DFT results

Compound, Symmetry, Functional, Result
WMoO6, Cmmm, r2SCAN, unit cell volume 719.8 Å³; number of atoms in the cell 48
orthorhombic Ti2V2CN3, Cmmm, PBEsol, unit cell volume (Z = 2) 144.0 Å³